* LaAlIrO6 in P-31c: r²SCAN mean Bader charge (La) 2.30 e, mean Bader charge (Al) 2.59 e, mean Bader charge (Ir) 2.29 e, mean Bader charge (O) -1.20 e
* triclinic C15H16AgN3O3S in P-1: r2SCAN+rVV10 mean Bader charge (Ag) 0.57 e, mean Bader charge (C) 0.34 e, mean Bader charge (O) -1.27 e, mean Bader charge (N) -1.33 e, mean Bader charge (H) 0.13 e, mean Bader charge (S) 0.07 e